Calculated properties

| formula | symmetry | system | functional | computed band-gap energy [eV] |
|---|---|---|---|---|
| CaFePN(100) surface | P4/nmm | 5.4 Å thick | vdW-DF-cx | 0.0 |